DFT results

r²SCAN predicts that the lithium europium iron nitride LiEu2Fe2N3 in C2/c has a B_0 of 86 GPa.
r²SCAN predicts that As1 Fe2 P1 in Pmc21 has a partial DOS of Fe 3d states at E_F per eV and Fe atom of 0.15, a partial DOS of As 4s states at E_F per eV and As atom of 0.002, a partial DOS of As 4p states at E_F per eV and As atom of 0.020 and a partial DOS of P 3p states at E_F per eV and P atom of 0.025.
r2SCAN+rVV10 predicts that the rubidium potassium thallium chloride Rb2KTl3Cl6 in C2/m has a mean Bader basin volume V_Bader of Rb of 28.0 Å3, a mean Bader basin volume V_Bader of K of 21.6 Å3, a mean Bader basin volume V_Bader of Tl of 33.0 Å3 and a mean Bader basin volume V_Bader of Cl of 36.1 Å3.
LAK gives Al2 Ge1 P4 Sn1 in Fmm2 (remark: doubtful: it includes the strain energy of another functional's geometry) a ΔE_f of -0.2 eV per atom.
HSE06 predicts that the lanthanum cobalt germanide LaCoGe3 in I4mm has a theoretical band gap E_g of 0.0 eV. Experiment gives it a band gap of 0 eV (a metal, no gap).
r2SCAN+rVV10 predicts that O7 Si2 W1 in P21 has a theoretical density of 4.49 g cm⁻³, an energy relative to competing phases of 34 meV atom⁻¹ and an E_coh of 6.53 eV per atom.
GGA-PBEsol predicts that Ge1 Mg2 O4 in I-42d (ε_biax = -1.5% in the (001) plane) has an energy relative to the unstrained structure of 2.008 meV atom⁻¹ and a direction-averaged in-plane stress σ_ip (positive for tension) of -1.704 GPa.
HSE06 with spin–orbit coupling gives n-type conduction in lithium calcium tantalum oxide Li2CaTa2O7 in Cmcm a Seebeck coefficient at 600 K and a carrier concentration of 1e+18 cm⁻³ of -594 μV/K, a Seebeck coefficient at 600 K and a carrier concentration of 1e+19 cm⁻³ of -396 μV/K, a Seebeck coefficient at 600 K and a carrier concentration of 1e+20 cm⁻³ of -205 μV/K and a Seebeck coefficient at 600 K and a carrier concentration of 1e+21 cm⁻³ of -48 μV/K.
r2SCAN+rVV10 predicts that amorphous Si0.53B0.47O0.775N0.66 (remark: a learned potential made the glass) has an ε_∞ of 2.82 and a static dielectric constant (electronic + ionic) of 5.04.
HSE06 gives B2 Ge1 Mn1 O6 in R-3 a largest absolute integrated magnetization in any Mn atomic sphere of 4.34 μ_B.
r²SCAN gives the neodymium ruthenium silicide NdRuSi3 in I4mm a R(450 nm) of 55 %, a R(550 nm) of 54 %, a R(633 nm) of 54 % and a R(650 nm) of 55 %.
r2SCAN+rVV10 gives C7H6ClNO5 in P21 an average electron effective mass of 5.10 m₀.
r²SCAN gives F1 H1 K2 in R-3m an average electron effective mass of 0.59 m₀.
r²SCAN gives K2 Mg1 O10 Si4 in P-1 a ΔE_f of -2.9 eV per atom.
TPSS gives the cesium sodium zinc sulfide CsNaZnS2 in I-4m2 a ΔE_f of -1.0 eV per atom.
r²SCAN gives Sr5ZrTi4O15 in P4/mmm a Ti–O nearest-neighbor distance of 1.92 Å, a Zr–O nearest-neighbor distance of 1.98 Å and a Sr–O nearest-neighbor distance of 2.75 Å.
r²SCAN predicts that Ca2 F1 N2 in C2/c has a DOS at E_F of 0.23 per eV per atom.
r2SCAN+rVV10 predicts that Cl2 Cu1 H4 O4 Pb2 in P4mm has a dE_g/dP of -36.0 meV/GPa, a theoretical ∂E_g/∂(ln V) of 1.42 eV, a theoretical slope of the minimum direct gap vs. ln(V/V_0) of 1.34 eV, a logarithmic volume derivative of the magnetic moment of 0.02 and a bulk modulus B of 39.4 GPa.
GGA-PBEsol gives GaAl2P3 in I-4m2 (-2% biaxial strain in the (001) plane) a volume of 20 Å³/atom.
r2SCAN with HSE06 band edges predicts that the Ca self-interstitial (Ca_{i}) in Ca3 S2 Se1 in P-3m1 (at the allowed chemical potentials that minimize its formation energy) (remark: further charges may be stable) has a defect formation enthalpy with the Fermi energy at midgap of 2.12 eV.
r2SCAN shifted to the HSE06 gap predicts that O7 P2 Ti1 in P21/c has a long-wavelength limit of the optical refractive index n_∞ of 1.75, an electronic dielectric constant of 3.08, a n(589 nm) of 1.80, a static electronic birefringence of 0.074, a 589 nm birefringence of 0.088 and an Abbe no. of 25.
r²SCAN predicts that the inverse perovskite Ti3InC(111) surface (terminated by Ti3In over C) has an E_vac − E_F of 4.5 eV.
HSE06 gives NdMoO4Br in P-1 (remark: 4f levels left out) a theoretical band gap E_g of 3.1 eV.
GGA-PBEsol gives Ta2NbWRu2 intermetallic in Cmmm a B_0 of 267 GPa.
r2SCAN+U gives Ba3 Co1 O9 Sb2 in P-3m1 a root-mean-square displacement of oxygen along the c axis at 298 K of 0.087 Å and a root-mean-square displacement of oxygen perpendicular to the c axis at 298 K of 0.087 Å.
HSE06 gives Ba1 O5 Se2 in P21/c a theoretical minimum direct band gap of 4.92 eV and a theoretical SOC-corrected band gap of 4.92 eV.
r²SCAN gives the sodium nickel uranium nitride Na4NiU3N8 in C2/m a ΔE_f of -0.9 eV per atom.
r²SCAN gives Ca1 N4 P2 in Cc (T/K = 300) a cubic-to-harmonic force ratio in percent at classical thermal displacements of 11, a four-phonon scattering as a percentage of all scattering of heat-carrying phonons of 7 and a coherence contribution to lattice thermal conductivity in percent of 4.
r²SCAN predicts that the strontium gallium tantalum oxide Sr4GaTaO8 in Cmmm has a B_0 of 133 GPa.
r2SCAN+rVV10 with HSE06 band edges predicts that a RbCaF3 (110)/Cu2O (110) stack has an E_v(film) - E_v(substrate) of -4.67 eV and an E_c(film) - E_c(substrate) of 2.10 eV.
r²SCAN gives SrLaCu4 intermetallic in Pmmm a bandwidth of hyperbolic dispersion of 0.00 eV and an average interband ε₂ between 800 and 2500 nm of 33.
r2SCAN+U gives the magnesium iron chromium oxide MgFeCrO4 in Imma a magnetic polarization J of 0.31 T.